Calculated properties

## La3RuSn in Fmmm
PET-OMat-S (machine-learned potential) results
unit-cell volume: 1144 Å³
number of atoms in the cell: 40

## VO2 (vanadium oxide) in Pnma, orthorhombic
DFT-PBE results
unit-cell volume (Z = 4): 192.7 Å³

## TaCuAl2 intermetallic in Fmmm, orthorhombic
DFT-PBE results
unit-cell volume (16 atoms): 249.5 Å³

## RbNbMoO6 (rubidium niobium molybdenum oxide) in Cm, monoclinic
DFT-r2SCAN results
unit-cell volume: 275.6 Å³
number of atoms in the cell: 18

## Ge2O7Sr3 in I4/mmm, tetragonal
DFT-HSE06 results
unit-cell volume: 291.0 Å³
number of atoms in the cell: 24

## Au5Sn intermetallic in C2/m, monoclinic
DFT-PBEsol results
unit-cell volume: 214.8 Å³
number of formula units Z: 2
volume per atom: 17.90 Å³

## Ag2HgS2SnTe2 in C2, monoclinic
DFT-r2SCAN results
unit-cell volume: 461.6 Å³
number of atoms in the cell: 16

## PbZn2SnTe4 (lead zinc tin telluride) in Pmmm, orthorhombic
DFT-PBEsol results
unit-cell volume (8 atoms): 221.9 Å³
volume per atom: 27.74 Å³

## Sr2ZrSnO6 in P4/mbm
DFT-PBE results
unit-cell volume: 278.9 Å³
number of formula units Z: 2

## Li2ThSb2 (lithium thorium antimonide) in P-3m1, trigonal
r2SCAN+rVV10 results
unit-cell volume: 133.8 Å³
number of formula units Z: 1

## WO3 (tungsten oxide) in R3c, rhombohedral
DFT-r2SCAN results
unit-cell volume (hexagonal axes, Z = 6): 323.8 Å³
volume per atom: 13.49 Å³

## LiMnGa4 intermetallic in P42/mmc, tetragonal
DFT-r2SCAN results
unit-cell volume (Z = 2): 190.8 Å³
volume per atom: 15.90 Å³